Computed values

According to r2SCAN, orthorhombic Pd14CuSi (Amm2) has a volume of the conventional unit cell (32 atoms) of 468.5 Å³. According to r2SCAN, trigonal Ba3Ga3Ge2SbO14 (P321) has a volume of the conventional unit cell (Z = 1) of 336.0 Å³. According to r2SCAN, orthorhombic Zr3Ir2PdZnGa2 (Amm2) has a volume of the conventional unit cell (Z = 2) of 308.5 Å³. At the MACE-MPA-0 (machine-learned potential) level, CaRhSn (P4/nmm) shows a volume of the conventional unit cell of 143.6 Å³ and a number of formula units Z of 2. At the r2SCAN+D4 level, Sc4Hf5Ge8Se24 (Cm) shows a volume of the conventional unit cell (Z = 2) of 2043 Å³. According to r2SCAN, orthorhombic Cs4LaTaP4 (I222) has a volume of the conventional unit cell (20 atoms) of 801.8 Å³ and a volume per atom of 40.09 Å³. At the r2SCAN level, orthorhombic Na3Ba2CaP2Sb (Amm2) shows a volume of the conventional unit cell of 512.8 Å³ and a number of atoms in the cell of 18. At the HSE06 level, tetragonal CaMgMo2O8 (P422) shows a volume of the conventional unit cell of 142.2 Å³ and a number of atoms in the cell of 12. At the PBE level, cubic Sc3PbB (Pm-3m) shows a volume of the conventional unit cell of 102.8 Å³ and a number of formula units Z of 1. According to SevenNet-0 (machine-learned potential), rhombohedral Mg2ZrSiO6 (R3) has a volume of the conventional unit cell (hexagonal axes) of 310.5 Å³ and a number of formula units Z of 3. According to PBEsol, rhombohedral Rb4CdAs2 (R-3m) has a volume of the conventional unit cell (hexagonal axes, Z = 3) of 875.2 Å³. At the PBE+D3(BJ) level, rhombohedral Sb2SeTe2 (R3m) shows a volume of the conventional unit cell (hexagonal axes, Z = 3) of 443.3 Å³ and a volume per atom of 29.55 Å³. At the PET-OMAD-S (machine-learned potential) level, rhombohedral CdGa4Sb4Se (R3m) shows a volume of the conventional unit cell (hexagonal axes, Z = 3) of 854.0 Å³ and a volume per atom of 28.47 Å³. According to r2SCAN-L, tetragonal RuTiAl (I4mm) has a volume of the conventional unit cell of 88.79 Å³, a number of atoms in the cell of 6 and a volume per atom of 14.80 Å³. At the MS2 level, MnZn6 (Cmmm) shows a volume of the conventional unit cell (Z = 2) of 204.3 Å³ and a volume per atom of 14.59 Å³. At the r2SCAN level, monoclinic Ag2IrF7 (C2/c) shows a volume of the conventional unit cell of 553.6 Å³, a number of atoms in the cell of 40 and a volume per atom of 13.84 Å³.